Calculated properties

1. LaCuTeSe (space group P2_1/m, No. 11): DFT (r2SCAN) cell volume V 218.3 Å³, number of atoms in the cell 8, volume per atom 27.29 Å³
2. rock-salt BaTe: DFT (r2SCAN) cell volume V (8 atoms) 352.4 Å³
3. Zr3Bi (space group P6_3/mmc, No. 194): DFT (r2SCAN) cell volume V (8 atoms) 183.9 Å³
4. CrAl3 (space group I4/mmm, No. 139): PET-OMat-S (machine-learned potential) (remark: not the ground state) cell volume V 234.6 Å³, number of formula units Z 4
5. WMo2O7 (space group P4/mbm, No. 127): r2SCAN+rVV10 cell volume V (Z = 2) 246.6 Å³
6. Co2PdNi (space group P-6m2): EAM (force field) cell volume V 97.46 Å³, number of atoms in the cell 8
7. TiSeTe (space group P3m1, No. 156): rVV10 cell volume V 76.08 Å³, number of atoms in the cell 3
8. WCl3 (space group Pm-3m, No. 221): LAK cell volume V (Z = 1) 110.5 Å³, volume per atom 27.62 Å³
9. high quartz (SiO2): non-SCC DFTB (tight binding) cell volume V (9 atoms) 117.2 Å³, volume per atom 13.02 Å³
10. Cs2NaSbCl6 double perovskite (space group Fm-3m, No. 225): DFT (LDA) cell volume V (40 atoms) 1141 Å³
11. Ti2PtAl (space group Pmmn, No. 59): DFT (r2SCAN) cell volume V (8 atoms) 126.1 Å³, volume per atom 15.76 Å³
12. Cs4Fe3F10 (space group Cmce, No. 64): r2SCAN+U cell volume V 1289 Å³, number of atoms in the cell 68, volume per atom 18.95 Å³
13. NbNi2Ga (space group Immm): SevenNet-l3i5 (machine-learned potential) cell volume V 107.8 Å³, number of formula units Z 2
14. Sn2Sb2Te5 (space group P-1): PET-MAD-S 1.6 (machine-learned potential) cell volume V (Z = 1) 304.4 Å³
15. Sn5ZnO6 (space group Pm, No. 6): r2SCAN+D3(BJ) cell volume V (Z = 1) 206.9 Å³
16. Hf2MnVPt4 (space group Cmmm, No. 65): DFT (r2SCAN) cell volume V 259.6 Å³, number of atoms in the cell 16
17. Co4Ga3Ge (space group Im-3m, No. 229): DFT (r2SCAN) cell volume V (Z = 2) 187.4 Å³
18. Ga2TeSe (space group R3m, No. 160): r2SCAN+D3(BJ)-ATM cell volume V (hexagonal axes) 332.3 Å³, number of formula units Z 3
19. MgO2 (space group R-3m): PET-OMAD-S (machine-learned potential) cell volume V (hexagonal axes) 90.10 Å³, number of formula units Z 3
20. ordered PbS0.5Se0.5 (space group Amm2, No. 38): optB88-vdW cell volume V 234.6 Å³, number of atoms in the cell 8
21. WSb2 (space group Pa-3): DFT (r2SCAN) cell volume V 298.5 Å³, number of atoms in the cell 12
22. hexagonal GeSb2Te4: rev-vdW-DF2 cell volume V (hexagonal axes) 653.2 Å³, number of formula units Z 3
23. PtPdTe2Se2 (space group Pc, No. 7): DFT (r2SCAN) cell volume V 267.2 Å³, number of atoms in the cell 12
24. Pt2HfO6 (space group Pmn2_1, No. 31): DFT (r2SCAN) cell volume V (Z = 2) 204.1 Å³, volume per atom 11.34 Å³
25. MgZn3STe3 (space group Pmm2): MS0 cell volume V 215.6 Å³, number of formula units Z 1, volume per atom 26.96 Å³
26. MoO(P2O7) (space group P1, No. 1): r2SCANh cell volume V 150.7 Å³, number of atoms in the cell 11, volume per atom 13.70 Å³
27. Ta4CN3 (space group Cmmm, No. 65): MACE-MPA-0 (machine-learned potential) cell volume V (Z = 2) 177.0 Å³, volume per atom 11.06 Å³
28. YCo4Si (space group P-6m2, No. 187): DFT (r2SCAN) cell volume V (Z = 1) 82.68 Å³, volume per atom 13.78 Å³
29. BiAlO2S (space group P4mm, No. 99): r2SCAN+D3(BJ) cell volume V 75.69 Å³, number of formula units Z 1
30. HfNb2Mo (space group Immm): DFT (r2SCAN) cell volume V 145.4 Å³, number of formula units Z 2, volume per atom 18.18 Å³
31. Ti8C2N3 (space group C2/m): DFT (r2SCAN) cell volume V 308.1 Å³, number of atoms in the cell 26
32. Ba3AuSn33 (space group R3m, No. 160): DFT (r2SCAN) cell volume V (hexagonal axes, 111 atoms) 4248 Å³, volume per atom 38.27 Å³